Computed values

We ran r²SCAN on SrLaPt₂Sb₂ (strontium lanthanum platinum antimonide) (space group P6̄m2) and found that its electron-phonon resistivity at 300 K is 36.8 uOhm cm.